{"formula": "In2SnBi2", "sg": "C2/m, #12", "case": "-1% (100) biaxial strain", "xc": "PET-MAD-S 1.6 (machine-learned potential)", "remark": "doubtful: it relaxed to a cell whose proportions differ from the given one's by over 8%", "atomic volume [Å3/atom]": 30}
{"formula": "Ag3Cu", "sg": "I4/mmm, #139", "xc": "EAM (force field)", "atomic volume [Å3/atom]": 16}